Calculated properties

DFT (r2SCAN) run on PdPtB (space group Fdd2) finished: average QTAIM charge of Pd = 0.02 e, average QTAIM charge of Pt = -0.34 e, average QTAIM charge of B = 0.32 e
DFT (r2SCAN) run on V5Mo4Pd (space group P4/mmm) finished: average QTAIM charge of V = 0.73 e, average QTAIM charge of Mo = -0.63 e, average QTAIM charge of Pd = -1.11 e
DFT (r2SCAN) run on monoclinic CaYRu₂Si₄ (space group Pm) finished: average QTAIM charge of Ca = 1.37 e, average QTAIM charge of Y = 1.70 e, average QTAIM charge of Ru = -1.38 e, average QTAIM charge of Si = -0.08 e
DFT (r2SCAN) run on tetragonal Hf₂VSi₂ (space group P4/mbm) finished: average QTAIM charge of Hf = 1.35 e, average QTAIM charge of V = 0.55 e, average QTAIM charge of Si = -1.62 e
DFT (r2SCAN) run on ScMg2Sn2 (space group Cmcm) finished: average QTAIM charge of Sc = 1.40 e, average QTAIM charge of Mg = 0.86 e, average QTAIM charge of Sn = -1.56 e
DFT (r2SCAN) run on tetragonal Mg₄PtAu (space group P4/mmm) finished: average QTAIM charge of Mg = 1.50 e, average QTAIM charge of Pt = -3.28 e, average QTAIM charge of Au = -2.74 e
DFT (r2SCAN) run on orthorhombic LaY₂Al (space group Immm) finished: average QTAIM charge of La = 0.47 e, average QTAIM charge of Y = 0.74 e, average QTAIM charge of Al = -1.95 e
DFT (r2SCAN) run on La2SiO5 (space group P21/c) finished: average QTAIM charge of La = 2.19 e, average QTAIM charge of Si = 3.29 e, average QTAIM charge of O = -1.54 e
DFT (r2SCAN) run on tetragonal ZrTi₂Rh₃ (space group P4/mmm) finished: average QTAIM charge of Zr = 1.36 e, average QTAIM charge of Ti = 1.49 e, average QTAIM charge of Rh = -1.45 e
r²SCAN+rVV10 run on orthorhombic C₂H₃ClCuN (space group Pnma) finished: average QTAIM charge of Cu = 0.73 e, average QTAIM charge of C = 0.51 e, average QTAIM charge of N = -1.40 e, average QTAIM charge of H = 0.11 e, average QTAIM charge of Cl = -0.67 e
DFT (r2SCAN) run on tetragonal La₂IrPt₄Ga₃ (space group P4̄m2) finished: average QTAIM charge of La = 1.67 e, average QTAIM charge of Ir = -0.58 e, average QTAIM charge of Pt = -1.06 e, average QTAIM charge of Ga = 0.49 e
DFT (r2SCAN) run on orthorhombic Ti₃Ni₃Pt₂ (space group Pmmm) finished: average QTAIM charge of Ti = 1.39 e, average QTAIM charge of Ni = -0.39 e, average QTAIM charge of Pt = -1.50 e
DFT (r2SCAN) run on rhombohedral Ti₂Cr₃Si (space group R3̄m) finished: average QTAIM charge of Ti = 1.22 e, average QTAIM charge of Cr = -0.39 e, average QTAIM charge of Si = -1.28 e
DFT (r2SCAN) run on tetragonal MnPdAu₂ (space group I4̄m2) finished: average QTAIM charge of Mn = 1.05 e, average QTAIM charge of Pd = -0.21 e, average QTAIM charge of Au = -0.42 e
DFT (r2SCAN) run on tetragonal EuCoGe₃ (space group I4mm) finished: average QTAIM charge of Eu = 1.35 e, average QTAIM charge of Co = -0.44 e, average QTAIM charge of Ge = -0.30 e
DFT (r2SCAN) run on SrCdAs2O7 (space group P-1) finished: average QTAIM charge of Sr = 1.70 e, average QTAIM charge of Cd = 1.41 e, average QTAIM charge of As = 2.81 e, average QTAIM charge of O = -1.25 e